r²SCAN predicts that Au<sub>3</sub>Ga<sub>2</sub>Zn in Pmmn, No. 59 has a states at the Fermi level per eV per atom of its element (Au 5d) of 0.048, a states at the Fermi level per eV per atom of its element (Zn 3d) of 0.005, a states at the Fermi level per eV per atom of its element (Ga 4s) of 0.083 and a states at the Fermi level per eV per atom of its element (Ga 4p) of 0.23.
r²SCAN predicts that NiPd5Au2 in Pbam has a states at the Fermi level per eV per atom of its element (Ni 3d) of 0.50, a states at the Fermi level per eV per atom of its element (Pd 4d) of 0.70 and a states at the Fermi level per eV per atom of its element (Au 5d) of 0.16.
r²SCAN predicts that La10Ga3Bi3 in P-62m has a states at the Fermi level per eV per atom of its element (La 5d) of 0.96, a states at the Fermi level per eV per atom of its element (La 4f) of 0.081, a states at the Fermi level per eV per atom of its element (Ga 4s) of 0.010, a states at the Fermi level per eV per atom of its element (Ga 4p) of 0.66, a states at the Fermi level per eV per atom of its element (Bi 6s) of 0.012 and a states at the Fermi level per eV per atom of its element (Bi 6p) of 0.15.
r²SCAN predicts that NiSn<sub>2</sub> in P-1, No. 2 has a states at the Fermi level per eV per atom of its element (Ni 3d) of 0.46, a states at the Fermi level per eV per atom of its element (Sn 5s) of 0.092 and a states at the Fermi level per eV per atom of its element (Sn 5p) of 0.36.
r²SCAN gives PtV<sub>8</sub> in I4/mmm, No. 139 a states at the Fermi level per eV per atom of its element (V 3d) of 0.92 and a states at the Fermi level per eV per atom of its element (Pt 5d) of 0.24.
r²SCAN predicts that Mg2Ru5GaP2 in P4/mbm has a states at the Fermi level per eV per atom of its element (Ru 4d) of 0.92, a states at the Fermi level per eV per atom of its element (Ga 4s) of 0.016, a states at the Fermi level per eV per atom of its element (Ga 4p) of 0.14 and a states at the Fermi level per eV per atom of its element (P 3p) of 0.091.
r²SCAN gives MnPt<sub>3</sub>Rh<sub>12</sub> in P4/mmm, No. 123 a states at the Fermi level per eV per atom of its element (Mn 3d) of 0.69, a states at the Fermi level per eV per atom of its element (Rh 4d) of 1.38 and a states at the Fermi level per eV per atom of its element (Pt 5d) of 0.98.
r²SCAN gives Sr2Pt4GeSb3 in P-4m2 a states at the Fermi level per eV per atom of its element (Sr 4d) of 0.40, a states at the Fermi level per eV per atom of its element (Pt 5d) of 0.36, a states at the Fermi level per eV per atom of its element (Ge 4s) of 0.13, a states at the Fermi level per eV per atom of its element (Ge 4p) of 0.31, a states at the Fermi level per eV per atom of its element (Sb 5s) of 0.059 and a states at the Fermi level per eV per atom of its element (Sb 5p) of 0.48.
r²SCAN predicts that CuGdNiSi<sub>2</sub> in I-4m2, No. 119 has a states at the Fermi level per eV per atom of its element (Gd 5d) of 0.39, a states at the Fermi level per eV per atom of its element (Gd 4f) of 0.034, a states at the Fermi level per eV per atom of its element (Ni 3d) of 0.45, a states at the Fermi level per eV per atom of its element (Cu 3d) of 0.11 and a states at the Fermi level per eV per atom of its element (Si 3p) of 0.25.
r²SCAN predicts that BCNd in P2<sub>1</sub>2<sub>1</sub>2<sub>1</sub>, No. 19 has a states at the Fermi level per eV per atom of its element (Nd 5d) of 0.43, a states at the Fermi level per eV per atom of its element (B 2p) of 0.097 and a states at the Fermi level per eV per atom of its element (C 2p) of 0.099.
r²SCAN gives Au<sub>4</sub>CuSi<sub>3</sub>Sr<sub>2</sub> in P-4m2, No. 115 a states at the Fermi level per eV per atom of its element (Sr 4d) of 0.35, a states at the Fermi level per eV per atom of its element (Cu 3d) of 0.079, a states at the Fermi level per eV per atom of its element (Au 5d) of 0.11 and a states at the Fermi level per eV per atom of its element (Si 3p) of 0.47.
r²SCAN gives MoNb<sub>2</sub>Rh in P4/mmm, No. 123 a states at the Fermi level per eV per atom of its element (Nb 4d) of 0.82, a states at the Fermi level per eV per atom of its element (Mo 4d) of 0.32 and a states at the Fermi level per eV per atom of its element (Rh 4d) of 0.76.
r²SCAN predicts that FeRbSe<sub>3</sub>V in P2<sub>1</sub>/m, No. 11 has a states at the Fermi level per eV per atom of its element (Fe 3d) of 0.42, a states at the Fermi level per eV per atom of its element (V 3d) of 0.47 and a states at the Fermi level per eV per atom of its element (Se 4p) of 0.13.
r²SCAN gives Ir<sub>3</sub>Mo in P6<sub>3</sub>/mmc, No. 194 a states at the Fermi level per eV per atom of its element (Mo 4d) of 0.64 and a states at the Fermi level per eV per atom of its element (Ir 5d) of 0.45.
r²SCAN gives GaHf<sub>4</sub>Rh in I422, No. 97 a states at the Fermi level per eV per atom of its element (Hf 5d) of 0.60, a states at the Fermi level per eV per atom of its element (Rh 4d) of 0.32, a states at the Fermi level per eV per atom of its element (Ga 4s) of 0.034 and a states at the Fermi level per eV per atom of its element (Ga 4p) of 0.19.
r2SCAN+U predicts that Cu<sub>3</sub>NdO<sub>12</sub>Ru<sub>4</sub> in Im-3, No. 204 has a states at the Fermi level per eV per atom of its element (Nd 5d) of 0.061, a states at the Fermi level per eV per atom of its element (Cu 3d) of 0.040, a states at the Fermi level per eV per atom of its element (Ru 4d) of 0.99 and a states at the Fermi level per eV per atom of its element (O 2p) of 0.10.